DFT results

Compound & Space group & System & Method & Remark & Result \\
\hline
Ba3MgNb2O9 & P-3m1 & F on O's site, site 6i at 0.17 0.83 0.67 & r2SCAN with HSE06 band edges & further charges may be stable & trap level Et − Ev (+/0) 3.81 eV \\
ordered Ba₀.₅Sr₀.₅ZnOSe & P3m1 & La-on-Sr substitution & r2SCAN with HSE06 band edges & - & trap level Et − Ev (+/0) 3.11 eV; trap depth Ec − Et (+/0) 0.03 eV \\
BaIn2O4 & P21/c & interstitial O & HSE06 hybrid DFT & further charges may be stable & trap level Et − Ev (0/2-) 1.95 eV; trap depth Ec − Et (0/2-) 0.83 eV \\
alpha-copper(I) tetrachloroaluminate & - & Ni-on-Cu substitution & HSE06 hybrid DFT & further charges may be stable & trap level Et − Ev (+/0) 0.90 eV; trap depth Ec − Et (+/0) 3.59 eV; trap level Et − Ev (0/-) 3.90 eV; trap depth Ec − Et (0/-) 0.59 eV \\
Lu₂WO₆ & P2/c & interstitial Lu & DD-RSH-CAM & further charges may be stable & trap level Et − Ev (3+/2+) 3.88 eV; trap depth Ec − Et (3+/2+) 1.96 eV; trap level Et − Ev (2+/+) 5.12 eV; trap depth Ec − Et (2+/+) 0.72 eV \\
PTO & C2/c & Al-on-Ti substitution, 4e site (0, 0.43, 0.25) & r2SCAN with HSE06 band edges & further charges may be stable & trap level Et − Ev (+/-) 0.60 eV; trap depth Ec − Et (+/-) 3.25 eV \\
Cs₃Tb₂DyS₆ & C2/m & Tb-on-Dy antisite & r2SCAN+rVV10 with HSE06 band edges & 4f levels left out & trap level Et − Ev (+/0) 0.03 eV; trap depth Ec − Et (+/0) 2.96 eV \\
ordered Hf₀.₅Zr₀.₅O₂ & Pc & Y-on-Hf substitution complexed with an Al-on-Zr substitution, ordered alloy & HSE06 hybrid DFT & - & trap level Et − Ev (0/2-) 1.49 eV; trap depth Ec − Et (0/2-) 4.10 eV \\